{"formula": "Pt-Ga-Bi compound Pt2GaBi", "sg": "Pmmn, No. 59", "xc": "GGA-PBEsol", "unit-cell volume [Å³]": 155.7, "number of atoms in the cell": 8, "volume per atom [Å³]": 19.46}
{"formula": "ordered AgAl0.5Ga0.5S2", "sg": "I-4, No. 82", "xc": "DFT-LDA", "unit cell volume (16 atoms) [Å³]": 324.8, "volume per atom [Å³]": 20.30}
{"formula": "CeThN3H", "sg": "P3m1, No. 156", "xc": "r2SCAN+rVV10", "cell volume V (6 atoms) [Å³]": 81.66}
{"formula": "In2Ga4NP4As", "sg": "P1, No. 1", "xc": "GAM", "cell volume V [Å³]": 257.6, "number of formula units Z": 1, "volume per atom [Å³]": 21.47}
{"formula": "Ca-Au-Ga compound CaAu3Ga", "sg": "I4mm, No. 107", "xc": "MACE-MPA-0 (machine-learned potential)", "unit-cell volume [Å³]": 216.3, "number of atoms in the cell": 10}
{"formula": "TaMo2B2", "sg": "P4/mbm", "xc": "r²SCAN", "conventional cell volume (Z = 2) [Å³]": 117.7}
{"formula": "praseodymium aluminum oxide PrAlO3", "sg": "R-3c, No. 167", "xc": "r²SCAN", "unit cell volume (hexagonal axes, Z = 6) [Å³]": 322.5, "volume per atom [Å³]": 10.75}
{"formula": "A15 V3Pt", "xc": "GGA-PBE", "unit-cell volume [Å³]": 111.4, "number of atoms in the cell": 8, "volume per atom [Å³]": 13.92}